Simulation summary

1. tetragonal BeGa₄GeP₈SnZn (P4̄2₁m): r2SCAN shear modulus 57 GPa, Young's modulus 139 GPa
2. triclinic ordered Mg₁.₅Zn₇.₅GeF₂₀ (P1): r2SCAN shear modulus 35 GPa, Young's modulus 94 GPa
3. tetragonal Al₃Ni₂Ru (P4/mmm): r2SCAN shear modulus 108 GPa, Young's modulus 271 GPa, Poisson ratio 0.26, density 6.72 g/cm³, hydrostatic bulk modulus 187 GPa, universal anisotropy index 0.31
4. Ti3Pt2In3 (P-62m): r2SCAN shear modulus 60.7 GPa, Young's modulus 158 GPa, Poisson ratio 0.30, density 10.1 g/cm³, hydrostatic bulk modulus 134 GPa, universal anisotropy index 0.08
5. La2Er2Mg2InAl (Fmm2): r2SCAN shear modulus 20 GPa, Young's modulus 52 GPa
6. half-Heusler PtSbSc (F4̄3m): r2SCAN+rVV10 shear modulus 62 GPa, Young's modulus 159 GPa
7. monoclinic C₂N₃Zr₈ (C2/m): r2SCAN shear modulus 96.2 GPa, Young's modulus 245 GPa, Poisson ratio 0.27, density 6.64 g/cm³, hydrostatic bulk modulus 181 GPa, universal anisotropy index 0.23
8. delafossite AgInO2 (R-3m): r2SCAN shear modulus 31.7 GPa, Young's modulus 87.7 GPa, Poisson ratio 0.38, density 7.17 g/cm³, hydrostatic bulk modulus 122 GPa, universal anisotropy index 6.2
9. orthorhombic CaMgPtSn (Cmc2₁): r2SCAN shear modulus 35.2 GPa, Young's modulus 90.4 GPa, Poisson ratio 0.28, density 7.08 g/cm³, hydrostatic bulk modulus 68.4 GPa, universal anisotropy index 0.44
10. rhombohedral C₂Zr₃ (R3̄m): r2SCAN shear modulus 68 GPa, Young's modulus 177 GPa
11. monoclinic Pd₄Pt₃Zr₂ (C2/m): r2SCAN shear modulus 72.4 GPa, Young's modulus 194 GPa, Poisson ratio 0.34, density 13.6 g/cm³, hydrostatic bulk modulus 200 GPa, universal anisotropy index 0.69
12. tetragonal CoNiTi₄ (P4/mmm): r2SCAN shear modulus 71.7 GPa, Young's modulus 185 GPa, Poisson ratio 0.29, density 5.93 g/cm³, hydrostatic bulk modulus 146 GPa, universal anisotropy index 0.17
13. La2MgTiO6 (P21/c): r2SCAN shear modulus 90.9 GPa, Young's modulus 229 GPa, Poisson ratio 0.26, density 6.06 g/cm³, hydrostatic bulk modulus 157 GPa, universal anisotropy index 0.09
14. orthorhombic hafnium monosilicide (HfSi) (Cmcm), spin polarisation off: r2SCAN shear modulus 102 GPa, Young's modulus 253 GPa
15. tetragonal CuGe₂LaPd (P4/nmm): r2SCAN shear modulus 44.7 GPa, Young's modulus 118 GPa, Poisson ratio 0.32, density 7.98 g/cm³, hydrostatic bulk modulus 108 GPa, universal anisotropy index 0.50
16. Ta4CoAs (I422): r2SCAN shear modulus 128 GPa, Young's modulus 324 GPa, Poisson ratio 0.26, density 14.9 g/cm³, hydrostatic bulk modulus 226 GPa, universal anisotropy index 0.02
17. LaYCo2Ru2 (Imm2): PBEsol shear modulus 34 GPa, Young's modulus 94 GPa
18. tetragonal BiO₈P₂Y (I4̄m2): r2SCAN shear modulus 49.1 GPa, Young's modulus 132 GPa, Poisson ratio 0.34, density 5.39 g/cm³, hydrostatic bulk modulus 133 GPa, universal anisotropy index 4.7
19. rhombohedral tantalum(IV) telluride (TaTe₂) (R3m): r2SCAN+rVV10 shear modulus 25.2 GPa, Young's modulus 61.3 GPa, Poisson ratio 0.22, density 8.75 g/cm³, hydrostatic bulk modulus 29.6 GPa, universal anisotropy index 2.3 [experiment: TaTe2 (C2/m): density = 9.4 g/cm³]
20. rhombohedral ordered LiTa₀.₁₂₅Nb₀.₈₇₅O₃ (R3): r2SCAN shear modulus 70.3 GPa, Young's modulus 176 GPa, Poisson ratio 0.25, density 4.99 g/cm³, hydrostatic bulk modulus 118 GPa, universal anisotropy index 0.13
21. tetragonal AsNiTa₄ (I422): r2SCAN shear modulus 132 GPa, Young's modulus 333 GPa
22. HfNi5 (F-43m): r2SCAN shear modulus 101 GPa, Young's modulus 260 GPa
23. tetragonal Co₄Ti₅Zn (P4/mmm): r2SCAN shear modulus 78.6 GPa, Young's modulus 201 GPa, Poisson ratio 0.28, density 6.53 g/cm³, hydrostatic bulk modulus 150 GPa, universal anisotropy index 0.25
24. monoclinic AgAuSe₃Te (P2₁/m): r2SCAN+rVV10 shear modulus 16.7 GPa, Young's modulus 43.0 GPa, Poisson ratio 0.29, density 7.43 g/cm³, hydrostatic bulk modulus 30.3 GPa, universal anisotropy index 3.1
25. orthorhombic GePtS (Pca2₁): r2SCAN+rVV10 shear modulus 88 GPa, Young's modulus 222 GPa
26. trigonal MnO₆PdTe (P3̄1c): r2SCAN+U shear modulus 63.1 GPa, Young's modulus 163 GPa, Poisson ratio 0.29, density 6.09 g/cm³, hydrostatic bulk modulus 119 GPa, universal anisotropy index 0.70
27. triclinic HO₄PbV (P1̄): r2SCAN+rVV10 shear modulus 13 GPa, Young's modulus 32 GPa
28. cubic GeIn₇O₈Rh (F4̄3m): r2SCAN shear modulus 51.7 GPa, Young's modulus 137 GPa, Poisson ratio 0.32, density 7.05 g/cm³, hydrostatic bulk modulus 129 GPa, universal anisotropy index 0.64
29. orthorhombic Al₃Cu₂PdScZr₂ (Amm2): r2SCAN shear modulus 63.5 GPa, Young's modulus 163 GPa, Poisson ratio 0.29, density 5.91 g/cm³, hydrostatic bulk modulus 127 GPa, universal anisotropy index 0.64
30. orthorhombic Mn₂Te₂Y₅ (Cmcm): r2SCAN+rVV10 shear modulus 34.9 GPa, Young's modulus 87.7 GPa, Poisson ratio 0.26, density 5.67 g/cm³, hydrostatic bulk modulus 59.8 GPa, universal anisotropy index 0.16
31. rhombohedral Nb₃WZr₂ (R3̄m): r2SCAN shear modulus 39.4 GPa, Young's modulus 109 GPa, Poisson ratio 0.39, density 9.06 g/cm³, hydrostatic bulk modulus 160 GPa, universal anisotropy index 0.13
32. cubic double perovskite Ba₂CaMoO₆: r2SCAN shear modulus 68.5 GPa, Young's modulus 173 GPa, Poisson ratio 0.27, density 5.70 g/cm³, hydrostatic bulk modulus 123 GPa, universal anisotropy index 0.22